- BaCaAl4Se4Te4 in C222: N12 median of the energy distribution of optical transitions 4.865 eV
- N3 P1 Si4 in C2/m, #12: r2SCAN0 median of the energy distribution of optical transitions 7.266 eV
- SnZr2S3Se3 in R3: rev-vdW-DF2 median of the energy distribution of optical transitions 2.399 eV
- Al2S3 in Pna21: r2SCAN median of the energy distribution of optical transitions 6.899 eV